Q: What does PET-OMat-S+D3(BJ) (machine-learned potential) give for HfSnS4 in Cm?
A: The volume of the conventional unit cell (Z = 2) is 266.8 Å³.

Q: What does r2SCAN meta-GGA give for Ti6SiSb in Pm-3?
A: The conventional cell volume is 135.0 Å³ and the number of formula units Z is 1.

Q: What does r2SCAN+rVV10 give for ZrTeS in P2_1/m?
A: The unit cell volume (Z = 2) is 168.8 Å³.

Task: estimate the r2SCAN meta-GGA result for ordered AgTa0.75Nb0.25O3 in Im-3m.
Answer: volume of the conventional unit cell (40 atoms) 496.3 Å³

Task: estimate the GGA-PBEsol result for CsBa2F5 in I4/mmm.
Answer: cell volume (16 atoms) 351.0 Å³ and volume per atom 21.93 Å³

Q: What does SCAN give for RuPdP in F-43m?
A: The unit cell volume is 170.2 Å³ and the number of formula units Z is 4.

Task: estimate the r2SCAN meta-GGA result for NiPI7 in P6_3.
Answer: cell volume (Z = 2) 797.9 Å³

Q: What does r2SCAN meta-GGA give for ZnGa2Bi2 in P4/mbm?
A: The unit cell volume is 246.0 Å³, the number of atoms in the cell is 10 and the volume per atom is 24.60 Å³.

Q: What does PET-OMAD-S+D3(BJ) (machine-learned potential) give for γ-Ag3SI?
A: The unit cell volume (hexagonal axes) is 316.2 Å³, the number of atoms in the cell is 15 and the volume per atom is 21.08 Å³.

Q: What does HSE06 hybrid DFT give for CsGaSe2 in C2/c?
A: The volume of the conventional unit cell is 574.8 Å³ and the number of formula units Z is 4.

Task: estimate the r2SCAN meta-GGA result for GeAs2 in Pa-3.
Answer: volume of the conventional unit cell (Z = 4) 249.0 Å³ and volume per atom 20.75 Å³

Task: estimate the r2SCAN+D4 result for InB3N4 in P-43m.
Answer: unit cell volume 64.16 Å³ and number of atoms in the cell 8

Q: What does EAM (force field) give for α-Ta?
A: The volume of the unit cell is 36.02 Å³ and the number of atoms in the cell is 2.

Q: What does SevenNet-l3i5 (machine-learned potential) give for IrAgCoCu in P3m1?
A: The unit cell volume is 55.85 Å³, the number of atoms in the cell is 4 and the volume per atom is 13.96 Å³.

Task: estimate the r2SCAN meta-GGA result for HgCd4S5 in I-4.
Answer: volume of the conventional unit cell 511.9 Å³ and number of formula units Z 2

Task: estimate the r2SCAN meta-GGA result for TiTa3O6 in R-3.
Answer: unit cell volume (hexagonal axes) 780.0 Å³ and number of atoms in the cell 60